Crystal, Space group, System, Functional, Remark, Result
CaF2 (111) (Fm-3m) covered by BN (0001) (P63/mmc), -, -, r2SCAN+rVV10, -, interface separation energy 0.281 J/m^2; shortest film–substrate distance 2.93 Å; interfacial dipole shift -0.247 eV
Ag1 N1 O3, No. 161, C_O, r2SCAN with HSE06 band edges, -, (0/+1) level relative to the valence band maximum 0.18 eV; (0/+1) level's depth below the conduction band minimum 3.40 eV; (-1/0) level relative to the valence band maximum 2.35 eV; (-1/0) level's depth below the conduction band minimum 1.23 eV
Al2 Mg1 N4 Si1, No. 121, Sc_Mg, r2SCAN with HSE06 band edges, further charges may be stable, luminescence band width at 300 K for capture of a hole by the defect with charge 0 0.60 eV
CuMg2GaTe4 (copper magnesium gallium telluride), No. 121, -, ensemble Monte Carlo (on r2SCAN's valleys corrected by HSE06), -, electron v_d (20 kV/cm) 0.511 10⁷ cm/s
LaSc(PO4)2, P-3m1, -, r²SCAN, -, ratio of bulk modulus to shear modulus 2.27; longitudinal sound velocity 7.03 km/s; transverse speed of sound 3.70 km/s; average sound speed v_avg 4.14 km/s; θ_Debye 519 K; amorphous limit of the lattice thermal conductivity 1.4 W/mK
BaNiIn6 intermetallic, No. 123, -, r²SCAN, -, mean atoms-in-molecules (AIM) charge on Ba 1.20 e; mean atoms-in-molecules (AIM) charge on Ni -0.52 e; mean atoms-in-molecules (AIM) charge on In -0.11 e
C2H10Ga2Ge4N2O12, P-1, "(-111) surface, ending in Ga over O", r2SCAN+rVV10, -, position of filled surface states above the valence band edge 0.77 eV; mean of the two principal surface stresses (tension positive) -0.4 N/m
TiCoPt, Cmcm, -, r²SCAN, -, mean atoms-in-molecules (AIM) charge on Ti 1.49 e; mean atoms-in-molecules (AIM) charge on Co -0.21 e; mean atoms-in-molecules (AIM) charge on Pt -1.28 e
Cu1 S2 Se1 Tl1 Zr1, No. 63, -, r²SCAN, -, heat of formation -1.12 eV atom⁻¹
Sc2HfO5, C2/c, -, HSE, -, computed E_g (direct) 5.954 eV
MgHfNi2Bi2 intermetallic, No. 122, -, r2SCAN+SOC, "The undoped crystal's own electrons and holes change the coefficient by 10 μV/K or more up to 10¹⁸ per cm³ at 300 K, up to 10¹⁹ at 600 K and up to 10²⁰ at 900 K, and the second set's often at heavier doping and lower temperature too. Those values hang on the gap, and on giving electrons and holes the same relaxation time. HSE06 gives these bands a gap of 0.26 eV", "S (undoped, τ ∝ 1/DOS, 300 K) 351 μV K⁻¹; S (undoped, τ ∝ 1/DOS, 600 K) 178 μV K⁻¹; S (undoped, τ ∝ 1/DOS, 900 K) 125 μV K⁻¹"
BaRuAl3 intermetallic, No. 221, -, r²SCAN, -, average Bader volume per Ba atom 27.1 Å³; average Bader volume per Ru atom 42.8 Å³; average Bader volume per Al atom 14.2 Å³
Na2LiSb (sodium lithium antimonide), No. 216, -, HSE06 with spin-orbit coupling, -, difference between the direct and fundamental band gaps (HSE06+SOC) 0.42 eV; HSE06 energy gap without minus with spin-orbit interaction 0.21 eV
WAl5 intermetallic, No. 182, "(0001) surface plane, 3 Al termination above WAl2", r²SCAN, -, work function Φ 4.32 eV
CaLaGaO4 (calcium lanthanum gallium oxide), No. 62, -, HSE, -, computed minimum vertical gap between the valence and conduction bands 5.18 eV; computed E_gap with SO coupling 5.14 eV
C10H28N32O8, No. 2, -, r2SCAN+rVV10 shifted to the HSE06 gap, -, lowest photon energy with direct absorption coefficient α_dir ≥ 1 μm⁻¹ 3.49 eV; computed energy difference ΔE (absorption onset minus band gap) 0.04 eV; lowest photon energy with direct absorption coefficient α_dir ≥ 10 μm⁻¹ 4.28 eV; optical absorption coefficient for vertical transitions at a wavelength of 589 nm 0.00 per μm; limiting efficiency of a 0.5-micrometre-thick solar cell based on the direct absorption spectrum 0.8 %